Computed values

1. ZnTaO3 (P-1): DFT-HSE06 conventional cell volume 112.5 Å³, number of formula units Z 2
2. Li4CoFeS4 (I222): DFT-r2SCAN conventional cell volume 324.8 Å³, number of atoms in the cell 20